Calculated properties

LaAuS2 (Pnnm, No. 58) / r2SCAN meta-GGA / volume of the unit cell: 205.3 Å³ / number of atoms in the cell: 8 / volume per atom: 25.66 Å³
Sn2Si3C4Ge (R3m) / MACE-MPA-0 (machine-learned potential) / volume of the unit cell (hexagonal axes): 445.7 Å³ / number of formula units Z: 3
Sc3Au2Hg3 (P-62m, No. 189) / r2SCAN meta-GGA / volume of the unit cell (8 atoms): 165.0 Å³
La4SbS7 (P-4m2, No. 115) / SevenNet-0 (machine-learned potential) / volume of the unit cell (12 atoms): 287.1 Å³ / volume per atom: 23.92 Å³
MgPd3 (Pmmn, No. 59) / DFT (PBEsol) / volume of the unit cell: 119.9 Å³ / number of atoms in the cell: 8 / volume per atom: 14.98 Å³
Rb2TiBr6 (rubidium hexabromotitanate(IV)) (Fm-3m, No. 225) / r2SCAN+rVV10 / volume of the unit cell: 1122 Å³ / number of atoms in the cell: 36
CaCr6Sn (Pmma) / r2SCAN meta-GGA / volume of the unit cell: 277.8 Å³ / number of atoms in the cell: 16
IrRh2Co9 (P-62m, No. 189) / revPBE / volume of the unit cell: 146.9 Å³ / number of formula units Z: 1
Li2MgIr3Ni3Ga3 (Imm2) / BEEF-vdW / volume of the unit cell: 313.7 Å³ / number of formula units Z: 2
SnSi5N8 (Pm) / PET-OMat-S+D3(BJ) (machine-learned potential) / volume of the unit cell: 158.1 Å³ / number of atoms in the cell: 14
MgZn2-type ScRe2 / DFT (PBE) / volume of the unit cell: 207.9 Å³ / number of formula units Z: 4 / volume per atom: 17.32 Å³
NaLiMgSe2 (I-4m2, No. 119) / DFT-LDA / volume of the unit cell (10 atoms): 217.4 Å³ / volume per atom: 21.74 Å³
Fe4CrO8 (Cm, No. 8) / r2SCAN+U / volume of the unit cell: 292.8 Å³ / number of atoms in the cell: 26
Sr2Y4Bi3O4Te (P4/mmm, No. 123) / r2SCAN meta-GGA / volume of the unit cell (Z = 1): 336.1 Å³
InGaNAs (R3m) / PBE+D3(BJ) / volume of the unit cell (hexagonal axes): 231.1 Å³ / number of formula units Z: 3 / volume per atom: 19.26 Å³
Li6ZnO4 (P42/nmc, No. 137) / r2SCAN+rVV10 / volume of the unit cell: 192.9 Å³ / number of atoms in the cell: 22
MoPtSi (F-43m) / DFT (PBEsol) / volume of the unit cell (12 atoms): 201.9 Å³ / volume per atom: 16.83 Å³
ZrPtZn (P-62m, No. 189) / r2SCAN meta-GGA / volume of the unit cell: 156.2 Å³ / number of atoms in the cell: 9 / volume per atom: 17.35 Å³
SrCo2Nb2O8 (I41/acd, No. 142) / r2SCAN+U / volume of the unit cell: 1384 Å³ / number of atoms in the cell: 104
L10 PdZn (P4/mmm, No. 123) / r2SCAN meta-GGA / volume of the unit cell (Z = 1): 27.90 Å³
Rb2AgInBr6 (Fm-3m, No. 225) / PET-OMAD-S (machine-learned potential) / volume of the unit cell: 1280 Å³ / number of formula units Z: 4
ZrGeO4 (zirconium germanate) (P21/c, No. 14) / rigid-ion Morse (force field) / volume of the unit cell: 132.2 Å³ / number of formula units Z: 2
BaCdO2 (Pnma, No. 62) / r2SCAN+rVV10 / volume of the unit cell: 267.2 Å³ / number of atoms in the cell: 16
Ta6Nb5 (C2/m, No. 12) / r2SCAN meta-GGA / volume of the unit cell: 396.4 Å³ / number of atoms in the cell: 22